Computed values

| crystal | space group | system | method | result |
|---|---|---|---|---|
| GaAlO$_{3}$ (gallium aluminum oxide) | R32 | Al 2p3/2 XPS peak | HSE06 | binding energy below the valence band edge 70.89 eV |
| sanmartinite (ZnWO$_{4}$) | - | W 4f7/2 XPS peak | HSE06 | binding energy below the valence band edge 32.26 eV |
| SeS$_{2}$ | P1 | Se 3d XPS peak, reference: 2H-NbSe2, in space group 194 | r2SCAN | binding energy below the valence band edge 54.49 eV; BE shift 1.39 eV; core-level shift in the initial-state approximation 0.66 eV; core-hole screening contribution to the binding energy shift 0.73 eV |
| BiFeO$_{3}$ (bismuth iron oxide) | R3m | O 1s XPS peak | HSE06 | binding energy below the valence band edge 526.51 eV |
| K4PbF6 | R-3c | K 2p3/2 core level | HSE06 | binding energy below the valence band edge 290.50 eV |
| InAl3P4 | P-43m | In 3d5/2 core level | HSE06 | binding energy below the valence band edge 440.75 eV |
| pyrochlore Gd$_{2}$Ti$_{2}$O$_{7}$ | - | Ti 2p XPS peak, reference: titanium, in space group 194 | r2SCAN | binding energy below the valence band edge 455.37 eV; BE shift 1.57 eV; core-level shift in the initial-state approximation -0.14 eV; core-hole screening contribution to the binding energy shift 1.71 eV |
| NbVO$_{5}$ (niobium vanadium oxide) | Pnma | Nb 3d XPS peak, reference: niobium, in space group 229 | r2SCAN | binding energy below the valence band edge 204.97 eV; BE shift 2.67 eV; core-level shift in the initial-state approximation 0.99 eV; core-hole screening contribution to the binding energy shift 1.69 eV |